| Formula | Space group | System | Method | Result |
|---|---|---|---|---|
| AlSiTe | R-3m, #166 | - | AMSET without the carriers' screening of phonons (r2SCAN's bands fitted to HSE06's, with spin-orbit coupling) | S (AMSET, p = 10¹⁹ cm⁻³, T = 600 K) 308 μV/K; inverse hole lifetime due to polar phonons in the impurity-free crystal at 600 K 38.6 per ps |
| wurtzite TeZn | P63mc, #186 | temperature: 600, bands: hse06, carriers: holes, doping: 19 | AMSET without the carriers' screening of phonons (r2SCAN's bands fitted to HSE06's, with spin-orbit coupling) | S (AMSET, p = 10¹⁹ cm⁻³, T = 600 K) 353 μV/K; peak thermoelectric power factor (PF) for holes calculated with AMSET at 600 K 13.8 μW/(cm K²); AMSET best-axis power factor S²σ at optimal hole doping at 600 K 13.9 μW/(cm K²); best-to-worst-axis S²σ ratio at 600 K from AMSET, at the hole concentration that maximises the best-axis S²σ 1.0; p-type zT_max at 600 K for an assumed κ_lat 0.50 |